C27H34N6RuSi3 (space group R3) was studied in r²SCAN+rVV10 shifted to the HSE06 gap, where its ordinary refractive index at 589 nm equals 1.84 and its real part of the refractive index for E ∥ c at 589 nm equals 1.86.

CsKLi2Se2 (space group P4mm) was studied in r²SCAN+rVV10 shifted to the HSE06 gap, where its ordinary refractive index at 589 nm equals 2.09 and its real part of the refractive index for E ∥ c at 589 nm equals 2.12.

Within r²SCAN shifted to the HSE06 gap, LiPuSe2 (space group R-3m) is found to have an ordinary refractive index at 589 nm of 2.96 and a real part of the refractive index for E ∥ c at 589 nm of 2.51.

Within r²SCAN+rVV10 shifted to the HSE06 gap, AgCaPaS<sub>4</sub> (space group Imma, #74) is found to have a refractive index along the a axis at 589 nm of 2.53, an index of refraction along b at a wavelength of 589 nm of 2.64 and a real part of the refractive index for E ∥ c at 589 nm of 2.72.

Within r²SCAN+rVV10 shifted to the HSE06 gap, C<sub>11</sub>H<sub>9</sub>FN<sub>2</sub>O<sub>5</sub> (space group P-1, #2) is found to have a n(589 nm) at 23° from c of 1.45, a 589 nm index of refraction with vibration direction approximately normal to (100) of 1.87 and a refractive index for 589 nm light polarised at an angle of 45° to the b-axis of 2.07.

O<sub>12</sub>Sc<sub>2</sub>Se<sub>4</sub>Zn (space group Pc, #7) was studied in r²SCAN shifted to the HSE06 gap, where its index of refraction along b at a wavelength of 589 nm equals 1.84, its n(589 nm) at 17° from c equals 1.84 and its index of refraction at 14° to the a-axis for a wavelength of 589 nm equals 1.88.

CsP4N7 (space group Pnma) was studied in r²SCAN shifted to the HSE06 gap, where its refractive index along the a axis at 589 nm equals 2.01, its index of refraction along b at a wavelength of 589 nm equals 2.04 and its real part of the refractive index for E ∥ c at 589 nm equals 2.00.

Fr<sub>2</sub>P<sub>3</sub> (space group Fmmm, #69) was studied in r²SCAN+rVV10 shifted to the HSE06 gap, where its refractive index along the a axis at 589 nm equals 3.51, its index of refraction along b at a wavelength of 589 nm equals 2.33 and its real part of the refractive index for E ∥ c at 589 nm equals 4.42.

Ca<sub>3</sub>CoNb<sub>2</sub>O<sub>9</sub> (space group P2<sub>1</sub>/c, #14) was studied in r²SCAN+U shifted to the HSE06 gap, where its n(589 nm) at 15° from c equals 2.19, its index of refraction along b at a wavelength of 589 nm equals 2.21 and its index of refraction at 19° to the a-axis for a wavelength of 589 nm equals 2.22.

Within r²SCAN+rVV10 shifted to the HSE06 gap, Cl<sub>8</sub>KOsTl<sub>2</sub> (space group P2/m, #10) is found to have a n(589 nm) at 4° from c of 1.12, an index of refraction along b at a wavelength of 589 nm of 2.20 and a 589 nm index of refraction with vibration direction approximately normal to (100) of 2.26.

Bi<sub>2</sub>ILuO<sub>4</sub> (space group P4/mmm, #123) was studied in r²SCAN shifted to the HSE06 gap, where its ordinary refractive index at 589 nm equals 2.59 and its real part of the refractive index for E ∥ c at 589 nm equals 2.51.

C<sub>13</sub>H<sub>8</sub>ClNO<sub>4</sub> (space group Cc, #9) was studied in r²SCAN+rVV10 shifted to the HSE06 gap, where its index of refraction along b at a wavelength of 589 nm equals 1.64, its n(589 nm) at 31° from c equals 1.89 and its index of refraction at 50° to the a-axis for a wavelength of 589 nm equals 1.98.

Within r²SCAN shifted to the HSE06 gap with spin–orbit coupling, Cs2Ca2BiSb (space group P4mm) is found to have an ordinary refractive index at 589 nm of 3.27 and a real part of the refractive index for E ∥ c at 589 nm of 3.37.

I<sub>4</sub>SnYb (space group P2/m, #10) was studied in r²SCAN+rVV10 shifted to the HSE06 gap, where its 589 nm index of refraction with vibration direction approximately normal to (100) equals 2.21, its index of refraction along b at a wavelength of 589 nm equals 2.34 and its n(589 nm) at 5° from c equals 2.38.

Au<sub>2</sub>BrH<sub>3</sub>Rb<sub>6</sub> (space group C2/m, #12) was studied in r²SCAN+rVV10 shifted to the HSE06 gap, where its n(589 nm) at 9° from c equals 2.04, its 589 nm index of refraction with vibration direction approximately normal to (100) equals 2.33 and its index of refraction along b at a wavelength of 589 nm equals 3.64.

Cs2CeBi2S6 (space group C2/m) was studied in r²SCAN+rVV10 shifted to the HSE06 gap, where its refractive index along c* at a wavelength of 589 nm equals 2.39, its refractive index along the a axis at 589 nm equals 2.80 and its index of refraction along b at a wavelength of 589 nm equals 2.82.